V(BF4)F (C2/c)
functional: HSE06
max. abs. magnetic moment per V atom (within atomic spheres): 2.23 μ_B

rhombohedral PdCoO2(01-12)/orthorhombic OsAs2(001)
functional: r2SCAN+rVV10
remark: this method failed a lab check: work of separation
interfacial work of separation: 2.10 J/m2

AlGaS3 (Cc), +1.5% uniaxial strain along [001]
functional: r2SCAN
mean atomic volume: 22.1 Å³ per atom

Mg3Cd2Zn3S8 (Pm), In substituting for Mg (site 3 of 3), 1 in 6
functional: PET-OMat-S (machine-learned potential)
ΔE_sub: 2.40 eV

Pt3Rb2S4 (Fmmm), Cr_{Pt} center, site 8e at 0.25 0.25 0
functional: r2SCAN+rVV10 with HSE06 band edges
remark: further charges may be stable
charge-state transition level (1+/0) referenced to the VBM: 0.46 eV
charge-state transition level (1+/0) under the CBM: 1.91 eV

CrWO4 (Cmmm), (111) surface, ending in 2 O over CrW
functional: r2SCAN+U
directionally averaged tensile surface stress: 1.0 N/m

α-W(111)/hexagonal niobium diselenide (0001), lattice match 2
functional: r2SCAN+rVV10
interfacial work of separation: 2.25 J/m2
shortest interfacial contact distance: 2.45 angstrom
contact potential difference Φ(W) − Φ(NbSe2): -1.58 eV

Ni13Zn3O16 (Im-3m)
functional: r2SCAN+U
magnetic moment per atom: 0.00 μ_B/atom

Cr2Fe2O9 (C2/m)
functional: r2SCAN+U+rVV10
magnetic moment per atom: 0.00 μ_B/atom

Pd3Pt2Cu4 (C2/m)
functional: r2SCAN
absorptive part of the interband relative permittivity at 0.5 eV: 80
absorptive part of the interband relative permittivity at 0.75 eV: 58
absorptive part of the interband relative permittivity at 1 eV: 44
absorptive part of the interband relative permittivity at 1.25 eV: 39
absorptive part of the interband relative permittivity at 1.5 eV: 29
absorptive part of the interband relative permittivity at 2 eV: 20

TaYbSr2O6 (P21/c)
functional: r2SCAN
ΔHf: -3.38 eV/atom

C30H30Cl10N6Pu (P-1)
functional: r2SCAN+rVV10
energy above the ground-state hull: 206 meV per atom
E_coh: 4.80 eV/atom
ρ: 1.97 g cm⁻³

AlCrTa (Imma)
functional: r2SCAN
main component Vzz of the EFG tensor at Ta: 4.35 ×10²¹ V/m²
Ta quadrupolar asymmetry parameter ηQ: 0.68
magnitude of the Ta quadrupole coupling constant: 334 MHz
maximum tantalum nuclear quadrupole resonance (NQR) frequency: 68.0 MHz
main component Vzz of the EFG tensor at Cr: 1.92 ×10²¹ V/m²
Cr quadrupolar asymmetry parameter ηQ: 0.05

Na2Y2UTe6 (C2/m)
functional: r2SCAN+rVV10 shifted to the HSE06 gap
theoretical absorption edge offset above Eg: 0.12 eV
lowest photon energy with direct absorption coefficient α_dir ≥ 10 μm⁻¹: 2.43 eV
α at 589 nm (direct transitions only): 0.17 per μm
ideal PCE at 0.5 μm absorber thickness (direct transitions only): 18.4 %

GaIn3O6 (Ia-3), Sn_{In} center, in the growth that favours it most
functional: r2SCAN with HSE06 band edges
remark: further charges may be stable; Its formation energy is below zero at every Fermi level, so either the crystal takes up this defect in bulk, or a competing phase that would limit it isn't listed
formation energy in the +1 charge state with the Fermi level at the valence band maximum: -2.97 eV
formation energy in the 0 charge state with the Fermi level at the valence band maximum: -0.25 eV

cinnabar mercury telluride, La_{Hg} center
functional: HSE06
charge-state transition level (1+/0) referenced to the VBM: 0.95 eV
charge-state transition level (1+/0) under the CBM: 0.00 eV

Sc8As3NS3 (R-3m)
functional: r2SCAN
electronic DOS at the Fermi energy: 0.56 per eV per atom

Fe4MnHf (F-43m)
functional: r2SCAN
absorptive part of the interband relative permittivity at 3 eV: 15
absorptive part of the interband relative permittivity at 5 eV: 9.6

Sc6CO5 (C2/m)
functional: r2SCAN
remark: metallic, and in good metals electrons carry most of the heat
ratio of bulk to shear moduli (K/G): 1.45
longitudinal sound velocity vL: 8.92 km s⁻¹
shear wave velocity: 5.34 km s⁻¹
average acoustic velocity: 5.91 km s⁻¹
Debye temperature: 785 K
minimum lattice contribution to the thermal conductivity: 2.2 W/mK

SnPd5Ge (P4/mmm), Mg_{Sn} center, 1 in 4
functional: HSE06
near-Fermi-level density of states (DOS, window half-width ≈ 0.4 eV): 0.171 states/eV per atom

ZnCd2Te3 (Cc), Cd_{i} center, in the growth that favours it most
functional: r2SCAN+rVV10 with HSE06 band edges
remark: further charges may be stable
formation energy with the Fermi level at midgap: 1.45 eV

Pt9Ca2Ba (R-3m)
functional: r2SCAN
unscreened plasma energy of the conduction electrons: 3.45 eV
minimum principal-axis bare plasma energy ħω_p,min: 2.17 eV
Q_LSP (−ε′/ε″) at 633 nm: 0.26
solar-weighted absorptance of an optically thick sample: 37 %
VLT (10 nm film): 20 %
width of the hyperbolic region: 0.00 eV

GaCo3Sc2 (R-3m), at 5 GPa
functional: HSE03
remark: without LO-TO splitting
highest-frequency Γ mode without LO–TO splitting: 382 1/cm

In3Mn5O12 (P1)
functional: r2SCAN+U
first-neighbor distance r(Mn–O): 1.92 angstrom
first-neighbor distance r(In–O): 2.12 angstrom